First-principles data

## cubic cesium antimonide
DFT (r2SCAN) results
density: 4.41 g/cm³
energy above competing phases: 7 meV/atom
cohesive energy: 1.67 eV/atom
experiment: density 4.4 g/cm³ (cubic)

## Zr<sub>4</sub>NiP [P4/mcc]
DFT (r2SCAN) results
density: 6.78 g/cm³
energy above competing phases: 84 meV/atom
cohesive energy: 5.83 eV/atom
states at Fermi level: 0.84 per eV per atom

## La<sub>3</sub>GaH [Pm-3m]
DFT (PBEsol) results
density: 6.85 g/cm³
states at Fermi level: 1.30 per eV per atom

## β-lithium beryllium silicate
DFT (r2SCAN) results
density: 2.72 g/cm³
cohesive energy: 5.70 eV/atom
experiment: density 2.69 g/cm³ (liberite, from X-ray cell)

## K2AgF4 [P21/c]
DFT (r2SCAN) results
density: 3.50 g/cm³
energy above competing phases: 11 meV/atom
cohesive energy: 3.45 eV/atom

## KOsAs [P4/nmm]
r2SCAN+rVV10 results
density: 5.84 g/cm³
cohesive energy: 4.36 eV/atom

## ZnCrO<sub>3</sub> [P-1]
r2SCAN+rVV10 results
density: 5.58 g/cm³
cohesive energy: 4.76 eV/atom

## Li2PdS2 [C2/m]
r2SCAN+rVV10 results
density: 3.65 g/cm³
energy above competing phases: 71 meV/atom
cohesive energy: 3.79 eV/atom

## CrHF<sub>2</sub> [C2/c]
r2SCAN+U results
density: 3.43 g/cm³
energy above competing phases: 95 meV/atom

## Cr<sub>2</sub>TiNbO<sub>8</sub> [Imm2]
PBE+U results
density: 4.82 g/cm³

## ScCr<sub>2</sub>N<sub>3</sub> [P-3m1]
r2SCAN+rVV10 results
density: 5.53 g/cm³
cohesive energy: 5.72 eV/atom

## CsCu<sub>3</sub>Se<sub>3</sub> [Pm-3n]
DFT (PBEsol) results
density: 6.04 g/cm³
states at Fermi level: 0.66 per eV per atom

## La<sub>2</sub>MgMnO<sub>6</sub> [Fm-3m]
r2SCAN+U results
density: 6.54 g/cm³
energy above competing phases: 28 meV/atom

## Tm<sub>3</sub>NiGe<sub>4</sub> [Cc]
DFT (PBE) results
density: 8.66 g/cm³
energy above competing phases: 90 meV/atom
states at Fermi level: 0.62 per eV per atom

## Na2MgP [P4/nmm]
r2SCAN+rVV10 results
density: 1.68 g/cm³
energy above competing phases: 47 meV/atom
cohesive energy: 2.43 eV/atom
states at Fermi level: 0.12 per eV per atom

## BaCuZnAs<sub>2</sub> [Cccm]
DFT (r2SCAN) results
density: 6.32 g/cm³
energy above competing phases: 43 meV/atom
cohesive energy: 3.32 eV/atom
states at Fermi level: 0.42 per eV per atom